LiCo2O4 (space group Fd-3m), (100) facet; RPBE; oxygen adsorption energy calculated with the RPBE functional: 2.55 eV; chlorine adsorption energy calculated with the RPBE functional: 0.06 eV; RPBE adsorption energy of O relative to that of Cl: 2.49 eV